{"compound": "ZnCdTe2", "space_group": "Pmc2_1", "method": "PET-OMat-S (machine-learned potential)", "highest phonon frequency at q = 0 for the cell used in the calculation [cm-1]": 168.2}
{"compound": "CaSe", "space_group": "F-43m", "method": "GGA-PBEsol", "highest phonon frequency at q = 0 for the cell used in the calculation [cm-1]": 224.8}
{"compound": "InCu2BSe4", "space_group": "I-4", "method": "PBEsol+D3", "highest phonon frequency at q = 0 for the cell used in the calculation [cm-1]": 547.1}
{"compound": "YZrSb", "space_group": "P4/nmm", "method": "PET-MAD-S 1.6 (machine-learned potential)", "highest phonon frequency at q = 0 for the cell used in the calculation [cm-1]": 221.2}
{"compound": "PtLaGe", "space_group": "Fdd2", "method": "PET-OMAD-S (machine-learned potential)", "highest phonon frequency at q = 0 for the cell used in the calculation [cm-1]": 226.4}
{"compound": "Zn2SnSiSb4", "space_group": "I-4", "method": "HSE06", "highest phonon frequency at q = 0 for the cell used in the calculation [cm-1]": 336.3}
{"compound": "NbBaSbO6", "space_group": "Cm", "method": "r²SCAN", "highest phonon frequency at q = 0 for the cell used in the calculation [cm-1]": 838.9, "ΔH_mix relative to BaNb2O6 (C2/m) and BaSb2O6 (C2/m) [meV atom⁻¹]": 22.40}
{"compound": "Ba2PoTe", "space_group": "P4/mmm", "method": "r²SCAN", "highest phonon frequency at q = 0 for the cell used in the calculation [cm-1]": 94.12, "ΔH_mix relative to BaPo (Fm-3m) and BaTe (Fm-3m) [meV atom⁻¹]": 3.871}
{"compound": "Nb2KCsO6", "space_group": "R3m", "method": "MACE-MPA-0 (machine-learned potential)", "highest phonon frequency at q = 0 for the cell used in the calculation [cm-1]": 822.5}
{"compound": "Nb3N5", "space_group": "Cmcm", "method": "GGA-PBEsol", "highest phonon frequency at q = 0 for the cell used in the calculation [cm-1]": 832.1}
{"compound": "AlLiTe2", "space_group": "I-42d", "method": "GGA-PBEsol", "highest phonon frequency at q = 0 for the cell used in the calculation [cm-1]": 336.4}
{"compound": "Al2Co3Mo", "space_group": "P4/mmm", "method": "EAM (force field)", "remark": "doubtful: it relaxed to a cell whose proportions differ from the given one's by over 8%", "highest phonon frequency at q = 0 for the cell used in the calculation [cm-1]": 309.3}
{"compound": "HfOI2", "space_group": "Cm", "method": "r2SCAN+D3(BJ)", "highest phonon frequency at q = 0 for the cell used in the calculation [cm-1]": 465.6}
{"compound": "ZnZr2", "space_group": "C2/m", "system": "in the Zr2Au lattice", "method": "PET-OMat-S (machine-learned potential)", "remark": "doubtful", "highest phonon frequency at q = 0 for the cell used in the calculation [cm-1]": 185.3}
{"compound": "Sn2RuIrLaCa", "space_group": "Pmm2", "method": "PET-MAD-S 1.6 (machine-learned potential)", "highest phonon frequency at q = 0 for the cell used in the calculation [cm-1]": 199.6, "ΔH_mix relative to CaLaRu2Sn2 (P4mm) and CaLaIr2Sn2 (P4mm) [meV atom⁻¹]": -18.98}
{"compound": "cubic BaTiO3", "space_group": "Pm-3m", "method": "GGA-PBEsol", "highest phonon frequency at q = 0 for the cell used in the calculation [cm-1]": 749.0}
{"compound": "BiRbFr2H2F4", "space_group": "I4/mmm", "method": "HSE06", "highest phonon frequency at q = 0 for the cell used in the calculation [cm-1]": 1239}
{"compound": "MgS", "space_group": "P4_2/mnm", "system": "at a pressure of 2 GPa", "method": "GGA-PBEsol", "highest phonon frequency at q = 0 for the cell used in the calculation [cm-1]": 388.4}